First-principles data

Within r²SCAN, Pd8Sn2Bi (Immm) is found to have an ε1 at 633 nm of -8.2 and an Im(ε) at 633 nm of 19.
Within r²SCAN, TmMnGe (P-62m, #189) is found to have an ε1 at 633 nm of 8.8 and an Im(ε) at 633 nm of 18.